Computed values

At the r2SCAN with HSE06 band edges level, Ga at the Be position in wurtzite beryllium oxide shows a zero-phonon transition energy for hole capture by the q = -1 defect of 6.95 eV, a structural relaxation energy after a defect of charge -1 captures a hole of 1.83 eV, a ⟨ħω⟩ (h⁺ capture, initial q = -1) of 82 meV, a lower bound on the HR factor for hole capture at charge -1 of 22.4, a classical barrier for nonradiative hole capture in charge state -1 of 3.60 eV and a peak emission energy Eem for hole capture at charge -1 (if radiative) of 5.13 eV.